| formula | symmetry | method | result |
|---|---|---|---|
| Na4NiPtSe4 | Cm | DFT (LDA) | volume of the conventional unit cell 408.6 Å³; number of formula units Z 2 |
| CuAu-ordered InGaSb2 | P-4m2, No. 115 | DFT-PBE | volume of the conventional unit cell 134.9 Å³; number of atoms in the cell 4 |
| Ba4SiGe7 | R3 | DFT-r2SCAN | conventional cell volume (hexagonal axes) 991.4 Å³; number of atoms in the cell 36 |
| CrRhTe2 | P-3m1 | DFT-r2SCAN | unit cell volume 85.88 Å³; number of atoms in the cell 4 |
| Ta4Fe3 | P6/mmm, No. 191 | MACE-MPA-0 (machine-learned potential) | cell volume V 104.9 Å³; number of formula units Z 1 |
| silicon | - | DFT-PBEsol | unit-cell volume (8 atoms) 162.1 Å³ |
| K2HgF2 | I4/mmm, No. 139 | r2SCAN+rVV10 | conventional cell volume 225.9 Å³; number of formula units Z 2 |
| CrIrCo | P21/m | MACE-MPA-0 (machine-learned potential) | volume of the unit cell (6 atoms) 72.30 Å³ |